Calculated properties

1. RuFeLiO4 in Imma, No. 74: r²SCAN volumetric mass density 5.23 g cm⁻³, cohesive energy per atom 5.00 eV/atom